Crystal, Symmetry, System, Method, Remark, Result, observed
Ti4PtGa, #97, +1.6% biaxial strain in the (110) plane, PBEsol, -, V/N 16.4 Å³ per atom, -
Co2NiCu3Sn6, #148, -, HSE06, -, calculated energy band gap 0.00 eV, -
TlGa(SeO4)2, C2/m, -, r2SCAN, -, electron effective mass for density of states calculations 0.57 mₑ; effective DOS Nc (T = 300 K) 1.1e+19 cm⁻³; energy separation to the next conduction band 1.31 eV; hole effective mass 4.2 mₑ; valence-band density-of-states effective mass 9.0 mₑ; valence band effective density of states Nv at 300 K 6.7e+20 cm⁻³, -
MgSe/CdS interface on a (110) InP substrate, -, -, HSE06 with spin–orbit coupling, -, conduction band offset (second layer relative to the first layer) -1.216 eV; valence band offset (first layer relative to the second layer) -0.231 eV; calculated band gap of the first layer 3.533 eV; calculated band gap of the second layer 2.087 eV, -
CaTh(PO4)2, #2, -, r2SCAN, -, energy above the hull (EAH) 0.0 meV atom⁻¹; atomization energy per atom 6.34 eV atom⁻¹; theoretical density 5.34 g/cm^3; energy of formation including the spin-orbit interaction -3.218 eV atom⁻¹, "CaTh(PO4)2 (brabantite, P21/c): density 5.28 g/cm³ (single crystal)"
B19 WIr, #51, -, r2SCAN, -, mean onsite force constant of the tungsten atoms 243 N/m; mean onsite force constant of the iridium atoms 272 N/m, -
IO2F, P212121, electrons, HSE06 with spin–orbit coupling, -, Seebeck coefficient at 900 K and a carrier concentration of 1e+18 cm⁻³ -656 uV/K; Seebeck coefficient at 900 K and a carrier concentration of 1e+19 cm⁻³ -458 uV/K; Seebeck coefficient at 900 K and a carrier concentration of 1e+20 cm⁻³ -262 uV/K; Seebeck coefficient at 900 K and a carrier concentration of 1e+21 cm⁻³ -100 uV/K, -
YIr2Si2, #129, "(100) surface, YIr2Si2 termination above YIr2Si2", r2SCAN, -, E_surf 1.87 J m⁻², -
Sr4P, Pm-3m, -, r2SCAN+rVV10, -, Sr 4d partial density of states at the Fermi level per eV per Sr atom 0.51; P 3p partial density of states at the Fermi level per eV per P atom 0.16, -
SrCa2F6, I4/mmm, -, r2SCAN, -, shear modulus 39.9 GPa; Young's modulus E 103 GPa; Poisson's ratio 0.29; theoretical density 3.63 g/cm^3; bulk modulus 83.8 GPa; universal anisotropic index 0.28, -
Y4Ni6Al23, #12, -, r2SCAN, -, dNN(Ni–Al) 2.32 Å; first-neighbor distance r(Al–Al) 2.59 Å; dNN(Y–Al) 3.03 Å, -
CsSrNpCl6, P-31c, -, r2SCAN+rVV10, -, E_form -2.55 eV atom⁻¹, -
BaW7O9, P4/mmm, -, PBEsol, -, E_form -1.60 eV atom⁻¹, -
AgSb3, #166, (10-14) surface, r2SCAN+rVV10, -, E_vac − EF 4.27 eV, -
RbPbCoCl5, #15, -, r2SCAN+U+rVV10, -, electric field gradient (EFG) Vzz at rubidium nuclei 4.40 ×10²¹ V/m²; EFG asymmetry (Rb) 0.54; size of the Rb NMR quadrupolar coupling CQ 14.2 MHz; frequency of the uppermost Rb NQR line 7.44 MHz; electric field gradient (EFG) Vzz at lead nuclei -22.1 ×10²¹ V/m²; EFG asymmetry (Pb) 0.21, -
W3Mo3SnGe, #146, -, mBEEF, doubtful: it includes the strain energy of another functional's geometry, E_form 0.10 eV atom⁻¹, -